First-principles data

* junction between KTa0.25Nb0.75O3 and YLuO3, (001) orientation, at the in-plane lattice constant of PrScO3: a dielectric-dependent hybrid + SOC theoretical first layer's gap 2.945 eV, theoretical second layer's gap 6.368 eV
* MgS/ZnS0.6875Te0.3125 on ZnS0.6875Te0.3125(001): HSE06 + SOC theoretical first layer's gap 4.558 eV